Calculated properties

compound, symmetry, method, result
WV2C, Cmcm, PBEsol, unit cell volume (Z = 4) 177.1 Å³
tetragonal Fe2B, I4/mcm, r2SCAN, unit cell volume (Z = 4) 109.7 Å³
KHgO, "C2/m, monoclinic", PBEsol, unit cell volume 297.4 Å³; number of formula units Z 4
InPOS3, "P1, triclinic", MACE-MPA-0 (machine-learned potential), unit cell volume (Z = 1) 145.2 Å³
zinc aluminum selenide, "R-3m, rhombohedral", MACE-MPA-0+D3(BJ) (machine-learned potential), "unit cell volume (hexagonal axes, Z = 3) 487.6 Å³"
TaTi3C2Si2, Pmm2, PBEsol, unit cell volume (Z = 1) 108.3 Å³
Sc2TiPd, "P4/mmm, tetragonal", MS2, unit cell volume 76.58 Å³; number of formula units Z 1
Pd6Cd, "R-3, rhombohedral", r2SCAN, "unit cell volume (hexagonal axes, 21 atoms) 327.2 Å³"
anatase-type tin dioxide, -, rigid-ion Morse (force field), unit cell volume (Z = 4) 158.7 Å³; volume per atom 13.23 Å³
Na4CdU3N8, "R-3m, rhombohedral", r2SCAN, "unit cell volume (hexagonal axes, Z = 3) 693.6 Å³; volume per atom 14.45 Å³"
RhInBi, "F-43m, cubic", PBEsol, unit cell volume (12 atoms) 268.9 Å³
SnSi3O8, "Immm, orthorhombic", PET-OMat-S (machine-learned potential), unit cell volume 220.1 Å³; number of formula units Z 2